Simulation summary

crystal & space group & case & method & result \\
\hline
Zr8C4O & P-4m2 & - & r²SCAN & density of states at the Fermi level 0.42 per eV per atom \\
Mg2TaMoO6 & R3 & - & r²SCAN+U & stiffness coefficient c15 -18.4 GPa \\
Mg3MnO2(BO3)2 & C2/m & (100) face, top layer O, then Mg, O and B & r²SCAN+U & outward relaxation of surface O atoms relative to the slab center -0.05 Å \\
KNa2 & P63/mmc & - & r²SCAN & shear modulus 2.2 GPa; Young's modulus E 5.8 GPa; Poisson ratio 0.33; density 0.95 g/cc; bulk modulus (K) 5.7 GPa; universal elastic anisotropy (A_U) 0.00 \\
Bi2SeCl2 & C2/m & - & r²SCAN+rVV10 & mean energy of the filled chlorine 3p states measured from the valence band edge -3.43 eV \\
Rb3AgI2 & I4/mmm & - & r²SCAN+SOC & VB spin splitting 0.00 meV; k-linear spin-splitting coefficient of the valence band 0.00 eV Å; energy separation of the spin-split conduction bands 0.00 meV; conduction-band spin-splitting coefficient α 0.00 eV Å \\
Ba2LaAu & P4mm & - & r²SCAN & logarithmic derivative of the magnetic moment with respect to volume 0.46; bulk modulus (K) 21.2 GPa \\
Na2BaS2 & P-3m1 & (01-12) face & r²SCAN & surface energy per unit area 0.41 J m-2 \\
Y3GaS6 & Cmc21 & interstitial hydrogen atom & HSE & E(1+/1-) - E_VBM 1.84 eV; E_CBM - E(1+/1-) 1.26 eV \\
TaNbV & Fmm2 & - & r²SCAN & shear modulus 55 GPa; Young's modulus E 148 GPa \\
Ac3Nb2N5S2 & I4/mmm & - & r²SCAN & average Bader volume of Ac 21.5 Å^3; average Bader volume of Nb 10.0 Å^3; average Bader volume of N 13.7 Å^3; average Bader volume of S 27.0 Å^3 \\
BiSF & P3m1 & - & r²SCAN+rVV10 & NN Bi–F separation 2.42 Å; NN Bi–S separation 2.75 Å \\
MnFe2Ir & P4/mmm & - & r²SCAN & ε_1 at 633 nm 5.3; optical dielectric constant (imaginary part, 633 nm) 51 \\
Na2HF & R-3m & - & r²SCAN & valence-band hole effective mass within the ab plane 1.3 m_e \\
Ag4Al3 & Cm & - & r²SCAN & ε_1 at 633 nm -20; optical dielectric constant (imaginary part, 633 nm) 19 \\
gallium vanadate & I-4 & - & r²SCAN & stiffness coefficient c11 31.9 GPa; stiffness coefficient c12 -15.8 GPa; stiffness coefficient c13 6.5 GPa; stiffness coefficient c33 39.2 GPa; stiffness coefficient c44 5.2 GPa; stiffness coefficient c66 12.9 GPa \\
cobalt trifluoride & C2/c & - & HSE & calculated VBM–CBM gap 4.08 eV \\
TiZrCN & P4mm & - & r²SCAN & real refractive index (589 nm) 2.246; real refractive index (193 nm) 2.085; 193 nm extinction coefficient 1.937 \\
ordered ZnSn0.5Si0.5N2 & Pmn21 & silicon on the tin site, host decomposition products as atomic reservoirs & r²SCAN with HSE06 band edges & formation energy with the Fermi level at midgap 0.90 eV \\
KPdPaTe3 & Cmcm & - & r²SCAN+rVV10 & energy separation ΔE to the next valence band 0.07 eV \\
Ag2BeSnSe4 & I-4 & - & r²SCAN+rVV10 & shear modulus 15.7 GPa; Young's modulus E 43.3 GPa; Poisson ratio 0.38; density 5.68 g/cc; bulk modulus (K) 58.5 GPa; universal elastic anisotropy (A_U) 0.62 \\
MgNiRuGa & Pmmm & - & r²SCAN & absorptive part of the interband relative permittivity at 0.5 eV 35; absorptive part of the interband relative permittivity at 0.75 eV 28; absorptive part of the interband relative permittivity at 1 eV 23; absorptive part of the interband relative permittivity at 1.25 eV 20; absorptive part of the interband relative permittivity at 1.5 eV 21; absorptive part of the interband relative permittivity at 2 eV 18 \\
G-lanthanum disilicate & - & (001) face, top layer 2 O, then La and SiO, from the bulk band edges & r²SCAN & CBM depth below vacuum 1.53 eV \\
YHfPdCu & F-43m & - & HISS & softest optical mode frequency at q = 0 (negative if unstable) 33.37 cm⁻¹ \\
tungstenite (tungsten disulfide) & P63/mmc & titanium incorporated on the tungsten sublattice & r²SCAN+rVV10 with HSE06 band edges & zero-phonon transition energy for hole capture by the q = -2 defect 0.85 eV; relaxation energy E_rel (hole capture, initial charge -2) 0.01 eV; luminescence band maximum for radiative capture of a hole by the defect with charge -2 0.83 eV; photoluminescence linewidth at 300 K for recombination of a valence-band hole with the defect in charge state -2 0.06 eV \\
MgHfP2 & R-3m & - & r²SCAN & shear modulus 58.6 GPa; Young's modulus E 146 GPa; Poisson ratio 0.25; density 5.86 g/cc; bulk modulus (K) 95.6 GPa; universal elastic anisotropy (A_U) 0.18 \\
Ca4Pd3Ga & Pmm2 & - & r²SCAN & average Bader volume of Ca 15.3 Å^3; average Bader volume of Pd 33.9 Å^3; average Bader volume of Ga 31.2 Å^3 \\
ErZn2 & Imma & - & r²SCAN & reflectance at a wavelength of 450 nm 43 %; reflectance at a wavelength of 550 nm 55 %; reflectance at a wavelength of 633 nm 58 %; reflectance at a wavelength of 650 nm 61 % \\
Ag2GeS3(010)/MgF2(110) junction & - & - & r²SCAN+rVV10 & work of separation 0.597 J m-2; shortest nearest-neighbour distance across the interface 2.00 Å; interface dipole Δ -0.241 eV \\
Ba4N12Te & R-3 & - & r²SCAN & tellurium electric field gradient (V_zz) 6.02 ×10²¹ V/m²; tellurium electric field gradient (EFG) asymmetry parameter 0.00 \\
La2ZnBi4 & P-4m2 & (112) face & RPBE & DFT-RPBE adsorption energy E_ads of H -0.19 eV \\
TlAlGeS3 & P21/m & S on Ge's site, in the growth that favours it most & r²SCAN with HSE06 band edges & formation energy at the VBM for charge state 0 1.86 eV; formation energy at the VBM for charge state -1 1.88 eV; formation energy at the VBM for charge state -2 1.93 eV \\